DFT results

At the PBEsol level, Rh2AgCu3 in P4/mmm shows a density of states within about 0.2 eV of the Fermi level of 1.172 states/eV per atom, a spin polarisation near the Fermi level of -13.88 %, a shear modulus (Hill average) of 55.10 GPa, a Young's modulus (Hill average) of 150.4 GPa, an elastic constant C11 of 260.8 GPa and an elastic constant C12 of 132.8 GPa.
At the LDA level, LaNi4Sb2 in R-3m shows a density of states within about 0.2 eV of the Fermi level of 0.723 states/eV per atom.
At the BEEF-vdW level, a (110) surface slab of Hf3Nb2C3N2 (about 9 Å thick (on the ordered crystal's own axes), with Ge for the outermost C) shows a density of states within about 0.2 eV of the Fermi level of 0.407 states/eV per atom.
According to HSE06, Ta2WN3 in P-6m2 has a density of states within about 0.2 eV of the Fermi level of 0.310 states/eV per atom.
According to r2SCAN, Pt2CuIn in I4/mmm has a density of states within about 0.2 eV of the Fermi level of 0.267 states/eV per atom, a mean Fermi velocity of 9.999 10⁵ m/s, a Drude plasma energy (mean over directions) of 7.083 eV, a Drude plasma energy (in the basal plane) of 6.354 eV, a Drude plasma energy (along c) of 8.352 eV and a resistivity times mean free path, ρλ (mean over directions) of 10.57 10⁻¹⁶ Ω m².
According to PBEsol, Mn2B in I4/mcm (+2% biaxial strain in the (100) plane, other dimensions held) has a density of states within about 0.2 eV of the Fermi level of 0.886 states/eV per atom, an energy relative to the unstrained cell of 16.10 meV/atom and a mean in-plane stress, positive in tension of 14.36 GPa.
According to SCAN, CaAgZnSi2 in I-4m2 has a density of states within about 0.2 eV of the Fermi level of 0.189 states/eV per atom.
At the PBEsol level, YScPt in P4/nmm shows a density of states within about 0.2 eV of the Fermi level of 1.629 states/eV per atom, a Drude plasma energy (mean over directions) of 3.208 eV, a Drude plasma energy (in the basal plane) of 3.098 eV, a Drude plasma energy (along c) of 3.417 eV, a resistivity times mean free path, ρλ (mean over directions) of 12.20 10⁻¹⁶ Ω m² and a resistivity times mean free path, ρλ (in the basal plane) of 13.05 10⁻¹⁶ Ω m².
According to PBEsol, MgScHf in I4mm has a density of states within about 0.2 eV of the Fermi level of 0.776 states/eV per atom, a mean Fermi velocity of 2.746 10⁵ m/s, a shear modulus (Hill average) of 40.17 GPa, a Young's modulus (Hill average) of 99.70 GPa, an elastic constant C11 of 126.9 GPa and an elastic constant C12 of 25.89 GPa.
According to HSE06, Nb5Cr in Cmmm (-3.6% biaxial strain in the (010) plane, other dimensions held) has a density of states within about 0.2 eV of the Fermi level of 0.900 states/eV per atom, an energy relative to the unstrained cell of 56.18 meV/atom and a mean in-plane stress, positive in tension of -15.84 GPa.
At the SCAN+rVV10 level, AgCu in R-3m (+0.75% uniaxial strain along [0001]) shows a density of states within about 0.2 eV of the Fermi level of 0.271 states/eV per atom, a mean Fermi velocity of 12.82 10⁵ m/s, an energy relative to the unstrained cell of 0.297 meV/atom and a uniaxial stress, positive in tension of 1.560 GPa.
At the r2SCAN level, a (100)-oriented surface of Ir4Pt5 in I4/mmm (12.4 Å film) shows a density of states within about 0.2 eV of the Fermi level of 1.509 states/eV per atom.
According to r2SCAN, a (100)-oriented surface of Ti2CoIn in C2/m (6.2 Å film) has a density of states within about 0.2 eV of the Fermi level of 0.709 states/eV per atom.
According to PBEsol, V2CrIr2CuGa2 in P-4m2 (on the lattice of Ti2CrIr2CuGa2) has a density of states within about 0.2 eV of the Fermi level of 0.557 states/eV per atom.
At the HSE06 level, Ca3GaO in Pm-3m (-0.8% biaxial strain in the (001) plane) shows a density of states within about 0.2 eV of the Fermi level of 0.517 states/eV per atom.
According to PBEsol, Fe7Al2 in P-3m1 (at 10 GPa) has a density of states within about 0.2 eV of the Fermi level of 0.947 states/eV per atom, a spin polarisation near the Fermi level of -5.74 %, a largest spin moment on one atom of 2.178 μB, a magnetocrystalline anisotropy (positive for an easy axis) of 0.020 meV/atom, a magnetocrystalline anisotropy per volume (positive for an easy axis) of 0.304 MJ/m³ and an orbital moment of the most magnetic element of 0.043 μB.
At the r2SCAN level, CsInCl3 in Pm-3m shows a density of states within about 0.2 eV of the Fermi level of 0.170 states/eV per atom.
At the r²SCAN+rVV10 level, TiPtTe4 in P2/m shows a density of states within about 0.2 eV of the Fermi level of 0.520 states/eV per atom.
According to AM05, Sc2GeSe in P6_3/mmc has a density of states within about 0.2 eV of the Fermi level of 0.260 states/eV per atom.
At the BLYP level, Ru4CuAl3 in R-3m shows a density of states within about 0.2 eV of the Fermi level of 1.012 states/eV per atom.
At the HSE12 level, a (100)-oriented surface of Ag2Zn8Ga in C2/m (13.4 Å film) shows a density of states within about 0.2 eV of the Fermi level of 0.238 states/eV per atom.
At the PBEsol level, Ga4AlN2As3 in R3m (+2% uniaxial strain along [1-100]) shows a density of states within about 0.2 eV of the Fermi level of 0.070 states/eV per atom, an energy relative to the unstrained cell of 1.982 meV/atom and a uniaxial stress, positive in tension of 1.678 GPa.
At the HSE06 level, C54 TiSi2 in Fddd (+1.6% biaxial strain in the (100) plane, other dimensions held) shows a density of states within about 0.2 eV of the Fermi level of 0.298 states/eV per atom.
According to optB88-vdW, CdZnGe2Bi4 in I-4 has a density of states within about 0.2 eV of the Fermi level of 0.160 states/eV per atom.